| Crystal | Symmetry | Method | Result |
|---|---|---|---|
| FeCo3 | P4/mmm | SCAN | cell volume V (4 atoms) 43.49 Å³ |
| CsRbNbI6 | F-43m | WC | cell volume (Z = 4) 1461 Å³ |